* strontianite (strontium carbonate) [Pnma]: r²SCAN+rVV10, Reuss's bound, as under hydrostatic pressure bulk modulus 65 GPa; vs expt.: bulk modulus 58 GPa (strontianite, diamond-anvil direct volume measurement)
* FeIr2Rh [I-4m2]: SevenNet-l3i5 (machine-learned potential) lowest optical phonon at the zone centre (negative if imaginary) 87.58 cm⁻¹
* CsBiIn₂I₆ [R3]: r²SCAN+rVV10 electrons per atom (filled shells, Cs 5p) 6.0, band centre from the valence band top (filled shells, Cs 5p) -8.91 eV, electrons per atom (filled shells, Bi 6s) 2.0, band centre from the valence band top (filled shells, Bi 6s) -11.36 eV, electrons per atom (filled shells, Bi 6p) 2.3, electrons per atom (filled shells, In 5s) 1.9
* ordered CdBr₁.₅Cl₁.₅ [C2], external pressure of 0.5 GPa: DSH calculated band gap 5.16 eV
* SbAsTeSe₂ [R3m], Se vacancy defect, Wyck. 3a, frac. coords. 0 0 0.39, most defect-favoring growth limit: r²SCAN+rVV10 with HSE06 band edges (remark: further charges may be stable) formation energy with Fermi level in mid gap 0.95 eV
* SrTa₂O₃(PO₄)₂ [R3̄m]: r²SCAN + spin-orbit coupling valence spin splitting 0.00 meV, valence spin splitting coefficient α 0.00 eV Å, conduction split off energy 0.44 eV, conduction spin splitting 0.00 meV, conduction spin splitting coefficient α 0.00 eV Å
* Sr₂Co₄GaSi₃ [P4mm], (001)-oriented surface: RPBE adsorption energy of H by RPBE -0.19 eV
* Ba₃SSe₂ [Immm]: GLLB-SC hole mass (harmonic mean over directions) 0.622 m_e
* La₂Pd₃SnGe₄ [P4̄m2]: r²SCAN permittivity at 633 nm (ε1) 0.83, permittivity at 633 nm (ε2) 24
* NaTlAg₂Te₂ [P3̄m1]: r²SCAN+rVV10 energy above hull 32 meV/atom, cohesive energy 2.88 eV/atom, density 7.07 g/cm³, formation energy with spin-orbit coupling -0.382 eV/atom
* KYCdTe₃ [Cmcm]: r²SCAN+rVV10 field gradient Vzz (K) 0.26 ×10²¹ V/m², field gradient's asymmetry (K) 0.79, quadrupole coupling size (K) 0.378 MHz, highest NQR line (K) 0.208 MHz, field gradient Vzz (Y) 4.40 ×10²¹ V/m², field gradient's asymmetry (Y) 0.11
* hexagonal Ge2Sb2Te5 [P-3m1]: r²SCAN+rVV10 energy of formation -0.07 eV/atom; vs expt.: formation enthalpy -96.16 kJ/mol (layered tetradymite-like, 298 K, silver-saturated, extrapolated from 455-505 K, EMF of galvanic cells)
* Mg₃PN₃ [P6₃/mmc]: PBEsol+D3(BJ) volume 12.7 Å³/atom
* K₂HfSnTe₄ [P2/m]: r²SCAN shifted to the HSE06 gap + spin-orbit coupling refractive index at long wavelengths 3.34, electronic permittivity 11.1, birefringence at long wavelengths 1.078, birefringence at 589 nm 0.526, onset of direct absorption at 1 per μm 1.14 eV, calculated onset above band gap 0.82 eV
* gold sesquioxide (Au₂O₃) [Fdd2], conduction electrons: HSE06 + spin-orbit coupling Seebeck coefficient at 900 K (doping 1e+18 per cm³) -732 μV/K, Seebeck coefficient at 900 K (doping 1e+19 per cm³) -534 μV/K, Seebeck coefficient at 900 K (doping 1e+20 per cm³) -338 μV/K, Seebeck coefficient at 900 K (doping 1e+21 per cm³) -155 μV/K
* TiTaCAs [P6₃mc]: r²SCAN shear modulus 141 GPa, Young's modulus 344 GPa, Poisson ratio 0.22, density 9.57 g/cm³, hydrostatic bulk modulus 205 GPa, universal anisotropy index 0.23
* SrZnAsCl [R-3m]: r²SCAN+rVV10 calculated band gap 0.91 eV
* amorphous AlPO₄: r²SCAN+rVV10 (remark: a learned potential made the glass) density 2.49 g/cm³
* TaFePtPd [I4̄m2], (001) biaxial strain, ε = +2%: LDA density of states within about 0.2 eV of the Fermi level 1.078 states/eV per atom, mean Fermi velocity 2.685 10⁵ m/s, spin polarisation near the Fermi level -58.87 %, largest spin moment on one atom 1.614 μB, energy relative to the unstrained cell 9.654 meV/atom, mean in-plane stress, positive in tension 5.364 GPa
* Se_Si substitutional impurity at the WSi₂(110)∥Si(001) interface, areal density 1.12 × 10¹⁴ cm⁻²: r²SCAN (remark: the reference site may not be converged; an idealized interface; this method failed its lab check) segregation energy (from the interior of Si) -1.98 eV, segregation energy (from the interior of WSi2) -2.91 eV, partition energy (inside WSi2 less inside Si) 0.92 eV
* Na₃CeI₆ [C2]: r²SCAN+U mean Bader charge (Na) 0.87 e, mean Bader charge (Ce) 1.88 e, mean Bader charge (I) -0.75 e
* Gd₃BiO₇ [Cmcm], at 300 kelvin: r²SCAN lattice thermal conductivity (a) 2.0 W/(m K), lattice thermal conductivity (b) 1.9 W/(m K), lattice thermal conductivity (c) 2.7 W/(m K)
* Tl3Ce3HfS8 [R-3m]: r²SCAN+rVV10 energy of formation -1.68 eV/atom
* RuO2 [P42/mnm], neutral O vacancy, O-rich: r²SCAN unrelaxed formation energy 4.07 eV, change of net moment 0.8 μB
* Fe₇Al₄Ge₆ [Im3̄m]: r²SCAN field gradient Vzz (Al) 4.13 ×10²¹ V/m², field gradient's asymmetry (Al) 0.00, quadrupole coupling size (Al) 14.6 MHz, highest NQR line (Al) 4.39 MHz, field gradient Vzz (Ge) -8.08 ×10²¹ V/m², field gradient's asymmetry (Ge) 0.00
* bismuth oxytelluride (Bi₂O₂Te) [I4/mmm]: r²SCAN net moment 0.00 μB/atom
* Tm₂Ru₂O₇ [Fd3̄m]: r²SCAN nearest neighbours (Ru–O) 1.99 Å, nearest neighbours (Tm–O) 2.18 Å
* BaAl₂ZrO₆ [P4/mmm]: LAK volume 10.7 Å³/atom
* Ba₂CdF₆ [I4/mmm]: PBEsol (remark: doubtful) hole mass (harmonic mean over directions) 4.291 m_e
* C₆H₃CsN₂O₆ [P1̄]: r²SCAN + spin-orbit coupling (remark: The holes are so heavy that they may hop rather than move in bands, which the calculation assumes) undoped Seebeck coefficient with scattering by density of states (900 K) -270 μV/K
* Eu₄CdSTe₄ [R3m]: r²SCAN net moment 2.80 μB/atom
* La₀.₅Bi₀.₅Al₀.₇₅Y₀.₂₅O₃–LaAlO₃ heterointerface, strained to LaAlO₃ (001): a dielectric-dependent hybrid + spin-orbit coupling hole barrier from the first layer into the second 1.000 eV, calculated first layer's gap 3.599 eV, calculated second layer's gap 5.680 eV